First-principles data

We ran DFT-r2SCAN on tetragonal Sn2AuPdSr in #129 and found that its formation energy relative to the convex hull is 22 meV/atom, its cohesive energy (E_coh) is 3.84 eV atom⁻¹, its density of states at the Fermi level is 0.45 per eV per atom, its Sommerfeld constant without mass enhancement is 5.30 mJ/(mol K²), its crystal density is 8.66 g/cm^3 and its E_form (SOC) is -0.669 eV atom⁻¹.

We ran DFT-r2SCAN on AuGe2 in Pnnm and found that its formation energy relative to the convex hull is 83 meV/atom, its cohesive energy (E_coh) is 3.64 eV atom⁻¹, its density of states at the Fermi level is 0.26 per eV per atom, its Sommerfeld constant without mass enhancement is 1.83 mJ/(mol K²), its crystal density is 9.53 g/cm^3 and its E_form (SOC) is 0.054 eV atom⁻¹.

We ran DFT-r2SCAN on tetragonal Zn2Cu4Sc in #139 and found that its formation energy relative to the convex hull is 31 meV/atom, its cohesive energy (E_coh) is 3.42 eV atom⁻¹, its density of states at the Fermi level is 0.50 per eV per atom, its Sommerfeld constant without mass enhancement is 8.33 mJ/(mol K²) and its crystal density is 7.50 g/cm^3.

We ran DFT-r2SCAN on K3ZnNp2O9 in P-3m1 and found that its formation energy relative to the convex hull is 77 meV/atom, its cohesive energy (E_coh) is 5.03 eV atom⁻¹, its density of states at the Fermi level is 0.74 per eV per atom, its Sommerfeld constant without mass enhancement is 26.4 mJ/(mol K²), its crystal density is 6.23 g/cm^3 and its E_form (SOC) is -2.519 eV atom⁻¹.

When tetragonal Ir2RhV3 in #123 is calculated with DFT-r2SCAN, the formation energy relative to the convex hull is 49 meV/atom, the cohesive energy (E_coh) is 6.12 eV atom⁻¹, the density of states at the Fermi level is 0.86 per eV per atom, the Sommerfeld constant without mass enhancement is 12.12 mJ/(mol K²), the crystal density is 12.96 g/cm^3 and the E_form (SOC) is -0.507 eV atom⁻¹.

We ran DFT-r2SCAN on MgZrCo4 in F-43m and found that its formation energy relative to the convex hull is 7 meV/atom, its cohesive energy (E_coh) is 4.53 eV atom⁻¹, its density of states at the Fermi level is 1.24 per eV per atom, its Sommerfeld constant without mass enhancement is 17.52 mJ/(mol K²) and its crystal density is 7.20 g/cm^3.

We ran DFT-r2SCAN on rhombohedral Rh3Ti2Mg2 in #166 and found that its formation energy relative to the convex hull is 90 meV/atom, its cohesive energy (E_coh) is 4.80 eV atom⁻¹, its density of states at the Fermi level is 0.59 per eV per atom, its Sommerfeld constant without mass enhancement is 9.80 mJ/(mol K²) and its crystal density is 6.47 g/cm^3.

When tetragonal ZnCo2MnC in #123 is calculated with DFT-r2SCAN, the formation energy relative to the convex hull is 131 meV/atom, the cohesive energy (E_coh) is 4.33 eV atom⁻¹, the density of states at the Fermi level is 0.65 per eV per atom, the Sommerfeld constant without mass enhancement is 7.70 mJ/(mol K²) and the crystal density is 7.52 g/cm^3.

When monoclinic HTeSe2 in #12 is calculated with r2SCAN+rVV10, the formation energy relative to the convex hull is 50 meV/atom, the cohesive energy (E_coh) is 2.52 eV atom⁻¹, the density of states at the Fermi level is 0.20 per eV per atom, the Sommerfeld constant without mass enhancement is 1.88 mJ/(mol K²), the crystal density is 4.89 g/cm^3 and the E_form (SOC) is 0.040 eV atom⁻¹.

We ran DFT-r2SCAN on orthorhombic U2O2Cl5 in #65 and found that its formation energy relative to the convex hull is 11 meV/atom, its cohesive energy (E_coh) is 5.15 eV atom⁻¹, its density of states at the Fermi level is 0.41 per eV per atom, its Sommerfeld constant without mass enhancement is 8.73 mJ/(mol K²), its crystal density is 4.68 g/cm^3 and its E_form (SOC) is -2.606 eV atom⁻¹. Measurements on U2O2Cl5 (phase not stated) find a formation enthalpy of -2197.4 kJ/mol (single crystal, 298 K).

When Li2YSbO in P4/mmm is calculated with DFT-r2SCAN, the formation energy relative to the convex hull is 75 meV/atom, the cohesive energy (E_coh) is 4.34 eV atom⁻¹, the density of states at the Fermi level is 0.011 per eV per atom, the Sommerfeld constant without mass enhancement is 0.10 mJ/(mol K²), the crystal density is 4.66 g/cm^3 and the E_form (SOC) is -1.805 eV atom⁻¹.

We ran DFT-r2SCAN on monoclinic Al3Ag7Sr2 in #10 and found that its formation energy relative to the convex hull is 13 meV/atom, its cohesive energy (E_coh) is 3.12 eV atom⁻¹, its density of states at the Fermi level is 0.42 per eV per atom, its Sommerfeld constant without mass enhancement is 11.8 mJ/(mol K²) and its crystal density is 6.71 g/cm^3.

We ran DFT-r2SCAN on tetragonal RhAgBa2O6 in #87 and found that its formation energy relative to the convex hull is 49 meV/atom, its cohesive energy (E_coh) is 4.51 eV atom⁻¹, its density of states at the Fermi level is 0.20 per eV per atom, its Sommerfeld constant without mass enhancement is 4.6 mJ/(mol K²) and its crystal density is 6.79 g/cm^3.

When hexagonal RuZrSi in #189 is calculated with DFT-r2SCAN, the formation energy relative to the convex hull is 10 meV/atom, the cohesive energy (E_coh) is 6.54 eV atom⁻¹, the density of states at the Fermi level is 0.43 per eV per atom, the Sommerfeld constant without mass enhancement is 3.00 mJ/(mol K²) and the crystal density is 7.69 g/cm^3.

When monoclinic PtLa4Te2Se in #10 is calculated with r2SCAN+rVV10, the formation energy relative to the convex hull is 17 meV/atom, the cohesive energy (E_coh) is 5.63 eV atom⁻¹, the density of states at the Fermi level is 0.61 per eV per atom, the Sommerfeld constant without mass enhancement is 11.52 mJ/(mol K²), the crystal density is 7.25 g/cm^3 and the E_form (SOC) is -1.776 eV atom⁻¹.

We ran DFT-r2SCAN on triclinic Pt2Pd6V3 in #2 and found that its formation energy relative to the convex hull is 72 meV/atom, its cohesive energy (E_coh) is 4.85 eV atom⁻¹, its density of states at the Fermi level is 0.87 per eV per atom, its Sommerfeld constant without mass enhancement is 22.5 mJ/(mol K²), its crystal density is 12.19 g/cm^3 and its E_form (SOC) is -0.306 eV atom⁻¹.